Computed values

Q: What does a dielectric-dependent hybrid + SOC give for a β-Ga2O3/β-Al0.75Ga1.25O3 heterostructure, (010) orientation, at the in-plane lattice constant of β-Al0.25Ga1.75O3?
A: The electron barrier from the first layer into the second is 0.765 eV, the theoretical first layer's gap is 5.107 eV and the theoretical second layer's gap is 5.848 eV.

Q: What does HSE06 + SOC give for a CdS0.875Te0.125/Zn0.75Cd0.25Se0.875Te0.125 heterostructure, (001) orientation, at the in-plane lattice constant of InP?
A: The electron barrier from the first layer into the second is 0.414 eV, the hole barrier from the first layer into the second is -0.338 eV, the theoretical first layer's gap is 1.63 eV and the theoretical second layer's gap is 1.70 eV.

Task: estimate the a dielectric-dependent hybrid + SOC result for a β-Al0.5In0.5GaO3/β-In0.5Ga1.5O3 heterostructure, (010) orientation, at the in-plane lattice constant of β-In0.5Ga1.5O3.
Answer: electron barrier from the first layer into the second -0.371 eV, theoretical first layer's gap 4.656 eV and theoretical second layer's gap 4.401 eV

Q: What does HSE06 + SOC give for Si/Si0.5Ge0.5 on Ge(001)?
A: The electron barrier from the first layer into the second is 0.435 eV, the hole barrier from the first layer into the second is -0.236 eV, the theoretical first layer's gap is 0.469 eV and the theoretical second layer's gap is 0.668 eV.
As measured, the interface of Si with Si0.5Ge0.5 has a conduction band offset of 165 meV (Si0.5Ge0.5's edge is the higher, film, strain-symmetrized pseudomorphic superlattice, approximate, temperature-dependent I-V transport) and a valence band offset of 360 meV, or 0.36 eV (Si0.5Ge0.5's edge is the higher, film, strained, on unstrained Si (y = 0), error 60 meV, in situ x-ray photoemission).

Q: What does HSE06 + SOC give for an InAs/AlSb heterostructure, (001) orientation, at the in-plane lattice constant of AlSb?
A: The electron barrier from the first layer into the second is 1.473 eV, the hole barrier from the first layer into the second is -0.105 eV, the theoretical first layer's gap is 0.175 eV and the theoretical second layer's gap is 1.543 eV.
Experiment gives the interface of AlSb with InAs a conduction band offset of 1.35 eV (AlSb's edge is the higher, InAs Gamma minimum to AlSb X minima) and a valence band offset of 0.13 eV (AlSb's edge is the higher, (001) face).

Task: estimate the HSE06 + SOC result for an Al0.125Ga0.875As0.375Sb0.625/AlAs0.5Sb0.5 heterostructure, (001) orientation, at the in-plane lattice constant of InP.
Answer: electron barrier from the first layer into the second 0.189 eV, hole barrier from the first layer into the second 0.549 eV, theoretical first layer's gap 0.828 eV and theoretical second layer's gap 1.566 eV

Task: estimate the HSE06 + SOC result for GaP/AlAs0.1875P0.8125 on GaP(001).
Answer: electron barrier from the first layer into the second -0.619 eV, hole barrier from the first layer into the second 0.430 eV, theoretical first layer's gap 2.218 eV and theoretical second layer's gap 2.029 eV

Q: What does HSE06 + SOC give for an In0.375Ga0.625As0.375P0.125Sb0.5/In0.25Al0.5Ga0.25P0.6875Sb0.3125 heterostructure, (001) orientation, at the in-plane lattice constant of InP?
A: The electron barrier from the first layer into the second is 0.339 eV, the hole barrier from the first layer into the second is 0.581 eV, the theoretical first layer's gap is 0.563 eV and the theoretical second layer's gap is 1.483 eV.